| Crystal | Symmetry | Theory | Remark | Result | measured |
|---|---|---|---|---|---|
| BaPuBr4 | C2/c | r2SCAN+rVV10 | - | E_hull 0.0 meV/atom; energy of cohesion 4.19 eV per atom; density ρ 5.93 g/cm³; spin-orbit-corrected formation energy per atom -2.166 eV per atom | - |
| TiSr4N4 | No. 2 | DFT (r2SCAN) | - | E_hull 0.0 meV/atom; energy of cohesion 4.59 eV per atom; density ρ 4.56 g/cm³ | - |
| ZnCsAs | No. 187 | r2SCAN+rVV10 | - | E_hull 0.0 meV/atom; energy of cohesion 2.42 eV per atom; density ρ 5.05 g/cm³ | - |
| Li2Mg3Cl8 | C2/m | DFT (r2SCAN) | - | E_hull 14 meV/atom; energy of cohesion 3.56 eV per atom; density ρ 2.23 g/cm³ | - |
| Ce3Cu3Sb4 | I-43d | DFT (r2SCAN) | - | E_hull 0.0 meV/atom; energy of cohesion 4.26 eV per atom; density ρ 7.73 g/cm³ | - |
| ReCsBrCl3 | No. 40 | r2SCAN+rVV10 | - | E_hull 57 meV/atom; energy of cohesion 3.69 eV per atom; density ρ 4.70 g/cm³; spin-orbit-corrected formation energy per atom -1.318 eV per atom | - |
| AgY4LiO8 | No. 65 | DFT (r2SCAN) | - | E_hull 51 meV/atom; energy of cohesion 6.10 eV per atom; density ρ 5.67 g/cm³ | - |
| CeLi2Rb2Se4 | No. 12 | r2SCAN+rVV10 | - | E_hull 0.0 meV/atom; energy of cohesion 3.87 eV per atom; density ρ 4.31 g/cm³ | - |
| V2Co3O8 | No. 36 | r2SCAN+U | - | E_hull 0.0 meV/atom; density ρ 4.69 g/cm³ | V2Co3O8 (Cmce): density = 4500 kg/m³ |
| PdKF5 | No. 15 | DFT (r2SCAN) | - | E_hull 34 meV/atom; energy of cohesion 3.32 eV per atom; density ρ 3.23 g/cm³ | - |
| C26H24N2O4 | No. 2 | r2SCAN+rVV10 | - | E_hull 166 meV/atom; energy of cohesion 5.13 eV per atom; density ρ 1.42 g/cm³ | - |
| NiCs2Cl6 | No. 225 | r2SCAN+U+rVV10 | - | E_hull 89 meV/atom; density ρ 3.53 g/cm³ | - |
| Rb4Sm3NpS8 | R-3m | r2SCAN+rVV10 | 4f levels left out | E_hull 0.0 meV/atom; density ρ 4.72 g/cm³; total magnetization excluding 4f moments 4 μB per formula unit; spin-orbit-corrected formation energy per atom -2.076 eV per atom | - |
| Sc4N2S3 | No. 12 | DFT (r2SCAN) | - | E_hull 43 meV/atom; energy of cohesion 5.99 eV per atom; density ρ 3.22 g/cm³ | - |
| CuCeNa2Cl8 | No. 2 | r2SCAN+U+rVV10 | - | E_hull 54 meV/atom; density ρ 2.93 g/cm³ | - |
| TlCd2PaO6 | R3 | DFT (r2SCAN) | - | E_hull 58 meV/atom; energy of cohesion 4.78 eV per atom; density ρ 8.70 g/cm³; spin-orbit-corrected formation energy per atom -2.013 eV per atom | - |
| GaScBi2O6 | No. 14 | DFT (r2SCAN) | - | E_hull 57 meV/atom; energy of cohesion 4.93 eV per atom; density ρ 8.46 g/cm³; spin-orbit-corrected formation energy per atom -1.981 eV per atom | - |
| Pu2K4Br9 | No. 165 | r2SCAN+U | - | E_hull 4 meV/atom; density ρ 3.84 g/cm³ | - |
| CuAg3S2 | No. 1 | DFT (r2SCAN) | - | E_hull 32 meV/atom; energy of cohesion 3.20 eV per atom; density ρ 5.98 g/cm³ | CuAg3S2 (jalpaite, I41/amd): density = 6.93 g/cm³ |
| MgCoO5P | No. 2 | r2SCAN+U | - | E_hull 61 meV/atom; density ρ 3.71 g/cm³ | - |
| MoNaCs2Br6 | No. 225 | r2SCAN+U+rVV10 | - | E_hull 0.0 meV/atom; density ρ 4.39 g/cm³ | - |
| Na2ClF6 | No. 14 | DFT (r2SCAN) | - | E_hull 100 meV/atom; energy of cohesion 2.57 eV per atom; density ρ 2.62 g/cm³ | - |
| Ti3NbV2P6O24 | No. 146 | r2SCAN+U | - | E_hull 23 meV/atom; density ρ 3.33 g/cm³ | - |
| Na5SbS4Br2 | Amm2 | r2SCAN+rVV10 | - | E_hull 37 meV/atom; energy of cohesion 3.17 eV per atom; density ρ 2.73 g/cm³; spin-orbit-corrected formation energy per atom -1.189 eV per atom | - |
| TiRb2TeSe2 | No. 63 | r2SCAN+rVV10 | - | E_hull 0.0 meV/atom; energy of cohesion 3.79 eV per atom; density ρ 4.23 g/cm³; spin-orbit-corrected formation energy per atom -1.370 eV per atom | - |
| SnLi4Sb2 | No. 166 | DFT (r2SCAN) | - | E_hull 63 meV/atom; energy of cohesion 2.60 eV per atom; density ρ 4.19 g/cm³; spin-orbit-corrected formation energy per atom -0.506 eV per atom | - |
| Bi2EuO4I | No. 123 | DFT (r2SCAN) | - | E_hull 0.0 meV/atom; energy of cohesion 4.30 eV per atom; density ρ 8.37 g/cm³; spin-orbit-corrected formation energy per atom -1.777 eV per atom | - |
| C14H14N2S3 | No. 2 | r2SCAN+rVV10 | - | E_hull 211 meV/atom; energy of cohesion 4.81 eV per atom; density ρ 1.48 g/cm³ | - |
| CdCu2BaF8 | No. 97 | DFT (r2SCAN) | - | E_hull 30 meV/atom; energy of cohesion 4.07 eV per atom; density ρ 5.19 g/cm³ | - |
| C18H20MnN4O6S2 | No. 2 | r2SCAN+rVV10 | - | E_hull 191 meV/atom; energy of cohesion 4.87 eV per atom; density ρ 1.67 g/cm³ | - |
| FeTa3P6O24 | No. 146 | r2SCAN+U | - | E_hull 0.0 meV/atom; density ρ 4.05 g/cm³; spin-orbit-corrected formation energy per atom -2.707 eV per atom | - |
| Sr3Lu2O5Br2 | I4/mmm | DFT (r2SCAN) | - | E_hull 55 meV/atom; energy of cohesion 5.76 eV per atom; density ρ 6.18 g/cm³ | - |